DFT results

Ir(111)/KMgF3(110) (cubic perovskite type) | r²SCAN+rVV10 (remark: this method failed a lab check: a work of adhesion's change between two substrates) | ideal work of separation 0.52 J m⁻² | work of adhesion Wad (at most 2γ_metal) 0.52 J m⁻² | Young's contact angle 145 °
MoTe7S8O32 (space group P1), no spin | DFT-r2SCAN | mean atomic volume 15.8 Å³ per atom
P-62m TaN(10-10) on R-3 ZnTiO3(0001) | r²SCAN+rVV10 (remark: this method failed a lab check: work of separation) | ideal work of separation 2.69 J m⁻²
AlCu2InS4(101) surface (space group No. 82), top layer Cu, then S, from the bulk band edges | DFT-r2SCAN | VBM depth below vacuum 5.39 eV
Al3NiPt2 (space group No. 160), +0.5% biaxial strain in the (11-20) plane | DFT-r2SCAN | lowest zone-centre optic mode frequency (negative when imaginary) 73.31 cm^-1
AsNiO6Sr2 (space group No. 225) | r²SCAN+U | ⟨V_Bader⟩(Sr) 15.3 Å3 | ⟨V_Bader⟩(Ni) 8.2 Å3 | ⟨V_Bader⟩(As) 5.6 Å3 | ⟨V_Bader⟩(O) 11.9 Å3
I4/mmm In(101) on P-4m2 AlInAs2(112) [zincblende (110)] | r²SCAN+rVV10 (remark: this method failed a lab check: work of separation) | ideal work of separation 0.72 J m⁻²
Ho3CoO6 (space group Cmc21), (110) surface | r²SCAN+rVV10 (remark: 4f levels left out) | E_vac − E_CBM (semilocal DFT) 3.79 eV | VBM depth below vacuum (semi-local functional) 4.75 eV
MgSe2Zn (space group No. 115) | DFT-r2SCAN | thermal-expansion term (dE_g/dT)_TE at 300 K -0.09 meV/K | ΔEg from zero-point lattice expansion -20 meV | implicit (lattice dilation) shift of Eg at 300 K from its static-lattice value -29 meV
HfSeS in bilayer form | r²SCAN+rVV10 (remark: this method failed a lab check: work of separation) | W_sep 0.276 J m⁻²
AgFO2 (space group No. 20) | r²SCAN and HSE06 | C44 4.3 GPa | C55 15.0 GPa | C66 1.4 GPa
C2H8ClN5O (space group No. 2) | r²SCAN+rVV10 | magnitude of the Cl quadrupole coupling constant 3.18 MHz | highest NQR transition frequency for Cl 1.60 MHz
AgMgSr2 (space group No. 38) | DFT (LDA) | heat of formation -0.15 eV atom⁻¹
La3S2Sb (space group No. 71) | DFT-HSE06 | bandgap calculated with spin–orbit coupling (SOC) 0.00 eV
Ga11La6O28Ta (space group No. 5) | DFT-r2SCAN | magnetic moment 0.00 μ_B/atom
CaCoSi3 (space group No. 107) | DFT-r2SCAN | shortest Co–Si bond length 2.23 Å | shortest Ca–Si bond length 2.95 Å